According to PBEsol+DMFT, Sc₂Cr₂CSi₂ (C2/m) has a γ of 8.603 mJ/(mol K²).
At the PBEsol+DMFT level, intermetallic ZrNbFe₂ (P4/mmm) shows a γ of 30.232 mJ/(mol K²).
According to PBEsol+DMFT, TiVSn2S8 (P2/m) (+2% biaxial strain in the (001) plane) has a γ of 32.48 mJ/(mol K²).
At the PBEsol+DMFT level, intermetallic TiAu₄Zn₃ (Cmmm) shows a γ of 10.280 mJ/(mol K²).
At the PBEsol+DMFT level, intermetallic TiCoAl₅ (P4/mmm) shows a γ of 7.161 mJ/(mol K²).
According to PBEsol+DMFT, lutetium nickel silicide (LuNiSi₂) (Cmcm) has a γ of 5.904 mJ/(mol K²).
At the PBEsol+DMFT level, the (112̄0) surface plane of TiTaCN (R3m) (4.6 Å slab) shows a γ of 5.924 mJ/(mol K²).
According to PBEsol+DMFT, intermetallic NiCuIr (Imma) (pressure: 4.5 GPa) has a γ of 12.876 mJ/(mol K²).
At the PBEsol+DMFT level, the (110) surface of NbRh2Al3 (P4/mmm) (6.2 Å film) shows a γ of 14.088 mJ/(mol K²).
According to PBEsol+DMFT, intermetallic Co₂AlSn₂ (P3̄m1) has a γ of 5.005 mJ/(mol K²).
At the PBEsol+DMFT level, CrPt4 (P-1) (-3.6% biaxial strain in the (100) plane, other dimensions held) shows a γ of 19.070 mJ/(mol K²).
According to PBEsol+DMFT, Mg3TiIr4 (P4/mmm) has a γ of 7.432 mJ/(mol K²).
At the PBEsol+DMFT level, intermetallic CoCu₃Sn₄ (P4/mmm) shows a γ of 12.960 mJ/(mol K²).
At the PBEsol+DMFT level, intermetallic Pt₅PdCu₆ (P2/m) shows a γ of 25.44 mJ/(mol K²).
According to PBEsol+DMFT, intermetallic WCo₂Zn (P4/mmm) has a γ of 8.784 mJ/(mol K²).
At the PBEsol+DMFT level, PdSiP₂ (Ima2) shows a γ of 3.128 mJ/(mol K²).
According to PBEsol+DMFT, barium vanadium sulfide (BaVS₃) (Pm3̄m) has a γ of 8.660 mJ/(mol K²).
At the PBEsol+DMFT level, intermetallic NbAu (Pmma) shows a γ of 3.814 mJ/(mol K²).
According to PBEsol+DMFT, intermetallic SrFeHgGa₂ (P4/mmm) (remark: not the ground state) has a γ of 9.545 mJ/(mol K²).
At the PBEsol+DMFT level, the (11-20) surface of NiSiP2 (P3m1) (3.4 Å film) shows a γ of 9.440 mJ/(mol K²).
At the PBEsol+DMFT level, AgCu2O4 (Imma) (-1% biaxial strain in the (010) plane) shows a γ of 11.718 mJ/(mol K²).
According to PBEsol+DMFT, intermetallic Co₂AgAl (P4/mmm) (using the Co₂CuAl cell parameters) has a γ of 29.364 mJ/(mol K²).
At the PBEsol+DMFT level, intermetallic Ta₂PtTi₃ (R3̄m) shows a γ of 8.892 mJ/(mol K²).
At the PBEsol+DMFT level, intermetallic NbMoW₆ (Pmmm) (remark: doubtful: the k-mesh, or the interpolation on it, may be too coarse) shows a γ of 8.760 mJ/(mol K²).
At the PBEsol+DMFT level, hafnium nickel phosphide (HfNi₄P₂) (P4₂/mnm) shows a γ of 18.200 mJ/(mol K²).
At the PBEsol+DMFT level, titanium zirconium oxide (TiZrO) (P3m1) shows a γ of 2.859 mJ/(mol K²).
According to PBEsol+DMFT, intermetallic La₃RhAl₃Sn₂ (P6̄2m) has a γ of 5.958 mJ/(mol K²).
According to PBEsol+DMFT, the (112̄0) surface plane of intermetallic TiAuAl (P6₃/mmc) (6.6 Å slab) has a γ of 9.366 mJ/(mol K²).
According to PBEsol+DMFT, intermetallic ZrVSn (P4/nmm) has a γ of 4.992 mJ/(mol K²).
At the PBEsol+DMFT level, cobalt lithium cadmium silicide (Co₆Li₂CdSi₃) (Cmmm) shows a γ of 15.66 mJ/(mol K²).
According to PBEsol+DMFT, HfTi₂PdNi₃P₄ (Pm) has a γ of 5.38 mJ/(mol K²).
At the PBEsol+DMFT level, VBSe (R3̄m) (using the NbBSe cell parameters) shows a γ of 3.798 mJ/(mol K²).